DFT results

monoclinic HfNi2PdSi4 (#6) by PET-OMat-S (machine-learned potential) → volume of the unit cell (8 atoms) 111.8 Å³
rhombohedral CaINaTe (#160) by r2SCAN → cell volume (hexagonal axes, 12 atoms) 408.6 Å³
orthorhombic C3Ti2V (#71) by PBEsol → conventional cell volume (12 atoms) 113.7 Å³
monoclinic C3H5AuClN (#11) by rVV10 → conventional cell volume 266.9 Å³, number of formula units Z 2
tetragonal IrMnPt6 (#139) by r2SCAN → unit cell volume (Z = 2) 240.0 Å³
tetragonal In3Ti2 (#83) by r2SCAN → unit cell volume 197.4 Å³, number of atoms in the cell 10, volume per atom 19.74 Å³
Ru3Sn7 (Im-3m) by HSE06 → unit-cell volume (40 atoms) 811.6 Å³
monoclinic CeNa3Se6Ti2 (#12) by r2SCAN → unit-cell volume (24 atoms) 569.5 Å³
ThCu4Al8 (I4/mmm) by r2SCAN+rVV10 → unit cell volume (Z = 2) 398.3 Å³
RaSrSb (P4/nmm) by r2SCAN+rVV10 → conventional cell volume (6 atoms) 252.8 Å³
TaNb2P3 (I4/mmm) by PBEsol → unit cell volume 190.1 Å³, number of atoms in the cell 12
tetragonal MnPd (#123) by PBEsol → cell volume V (Z = 1) 27.89 Å³
SrBiO3 (P21/c) by PET-OMat-S (machine-learned potential) → unit cell volume 320.8 Å³, number of formula units Z 4
orthorhombic Li7Sn2 (#65) by r2SCAN → conventional cell volume 630.3 Å³, number of atoms in the cell 36
orthorhombic MnPt4Zn3 (#47) by PET-OMat-S (machine-learned potential) → unit cell volume 117.8 Å³, number of formula units Z 1
cubic LiNi7 (#225) by PET-OMat-S (machine-learned potential) → cell volume (Z = 4) 342.5 Å³, volume per atom 10.70 Å³